rhombohedral SrAlGaB2O7 [R3], (0001) plane strained biaxially by +1.5% | PBEsol | lowest zone-center optical phonon frequency (negative if imaginary) 31.10 cm-1
rhombohedral LuScO2 [R-3m] | r2SCAN | lowest zone-center optical phonon frequency (negative if imaginary) 131.1 cm-1
orthorhombic Sb2O5 [Fdd2], (001) plane strained biaxially by -1% | r2SCAN | lowest zone-center optical phonon frequency (negative if imaginary) 82.82 cm-1 | mean electronic dielectric constant ε∞ 3.866 | long-wavelength refractive index n∞ averaged over polarisation directions 1.966 [measured: unstrained Sb2O5 (phase not stated): refractive index 2 (mean index)]
Y2PtGa3 [Cm] | PBEsol | lowest zone-center optical phonon frequency (negative if imaginary) 85.24 cm-1 | electron-phonon coupling parameter 0.418 | electron MFP at 300 K 5.400 nm
cubic FeWF6 [Fm-3m] | PET-OMat-S (machine-learned potential) | lowest zone-center optical phonon frequency (negative if imaginary) -30.47 cm-1
tetragonal Ti2VSi2 [P4/mbm], uniaxial strain ε = -1% along [110] | HSE06 | lowest zone-center optical phonon frequency (negative if imaginary) 150.4 cm-1
Ag3CuCl4 [I-42m], +1.2% biaxial strain in the (100) plane | HSE06 | lowest zone-center optical phonon frequency (negative if imaginary) 27.73 cm-1
Co5Ni [P4/mmm] | PBEsol | lowest zone-center optical phonon frequency (negative if imaginary) 121.0 cm-1
tetragonal Ba2CoAuN [P4/mmm], pressure: 3 GPa | PET-OMat-S (machine-learned potential) | lowest zone-center optical phonon frequency (negative if imaginary) 40.49 cm-1
cubic MnAu2Ga [Fm-3m] | r2SCAN | lowest zone-center optical phonon frequency (negative if imaginary) 75.30 cm-1
monoclinic CsAgCdO2 [C2/m] | r2SCAN | lowest zone-center optical phonon frequency (negative if imaginary) 12.46 cm-1
MgV2O6 [C2/m] | PET-OMat-S (machine-learned potential) | lowest zone-center optical phonon frequency (negative if imaginary) 91.84 cm-1
tetragonal NbPdAl [I4mm] | PBEsol | lowest zone-center optical phonon frequency (negative if imaginary) 143.8 cm-1 | ab-plane electron-phonon resistivity at 300 K 11.48 μΩ cm | ρc (phonon-limited, 300 K) 14.49 μΩ cm | electron-phonon coupling parameter 0.184 | electron MFP at 300 K 15.80 nm
orthorhombic V4FeMo3 [Fmmm] | SevenNet-0 (machine-learned potential) | lowest zone-center optical phonon frequency (negative if imaginary) 44.18 cm-1
Ir6GaAl5 [Cmmm] | SevenNet-0 (machine-learned potential) | lowest zone-center optical phonon frequency (negative if imaginary) 43.63 cm-1
NaBeAs [P-6m2], on the lattice of NaBeP | HSE06 | lowest zone-center optical phonon frequency (negative if imaginary) 141.4 cm-1